Calculated properties

* GaAl2N3 in No. 186, +1% isotropic strain within the (0001) plane: r2SCAN lowest zone-center optical phonon frequency (negative if imaginary) 90.26 cm-1, lattice thermal conductivity (κxx + κyy + κzz)/3 at 300 K 147.9 W/m·K, lattice contribution to the thermal conductivity normal to the c axis at 300 K 176.2 W/m·K, κL,c(300 K) 91.29 W/m·K, average lattice thermal conductivity of the isotopically pure crystal at 300 K 154.8 W/m·K
* HfIrSn in No. 216: vdW-DF2 lowest zone-center optical phonon frequency (negative if imaginary) 119.8 cm-1
* AuInS4 in C2/m: PBEsol lowest zone-center optical phonon frequency (negative if imaginary) -263.1 cm-1
* KBaSeI in No. 123: PET-OMAD-S (machine-learned potential) lowest zone-center optical phonon frequency (negative if imaginary) 29.77 cm-1, lattice thermal conductivity (κxx + κyy + κzz)/3 at 300 K 2.189 W/m·K, lattice contribution to the thermal conductivity normal to the c axis at 300 K 2.525 W/m·K, κL,c(300 K) 1.519 W/m·K, average lattice thermal conductivity of the isotopically pure crystal at 300 K 2.194 W/m·K
* BaSr2MgO in No. 123: r2SCAN lowest zone-center optical phonon frequency (negative if imaginary) 15.53 cm-1
* MgCd2Zn4O7 in No. 8, -1% isotropic strain within the (001) plane: PBEsol lowest zone-center optical phonon frequency (negative if imaginary) 46.91 cm-1
* Cu2CdSiS2Te2 in No. 42, at a pressure of 2 GPa: MACE-MPA-0 (machine-learned potential) lowest zone-center optical phonon frequency (negative if imaginary) 43.70 cm-1
* Li2MoSe4 in No. 227: PET-OMAD-S (machine-learned potential) lowest zone-center optical phonon frequency (negative if imaginary) 35.47 cm-1
* TaNb2W2V in No. 65: PET-OMAD-S (machine-learned potential) lowest zone-center optical phonon frequency (negative if imaginary) 51.96 cm-1
* Ti2Se in No. 194: MACE-MPA-0 (machine-learned potential) lowest zone-center optical phonon frequency (negative if imaginary) 79.38 cm-1
* Heusler ScPd2In in No. 225, at the lattice parameters of TiPd2In: r2SCAN lowest zone-center optical phonon frequency (negative if imaginary) 115.2 cm-1
* Ag2ZnSiS2Se2 in No. 42: PET-OMat-S (machine-learned potential) lowest zone-center optical phonon frequency (negative if imaginary) 41.37 cm-1